Calculated properties

compound, space group, theory, result
ordered BeSn0.5Si0.5Sb2, I-4, r²SCAN, crystallographic density Dx 5.13 g/cc; energy relative to the most stable decomposition products 29 meV/atom; cohesive energy Ec 3.21 eV per atom
Mo3Ni, Pm-3n, r²SCAN, wavenumber of the lowest-lying optical phonon at the Brillouin zone centre (negative if imaginary) 110.3 cm-1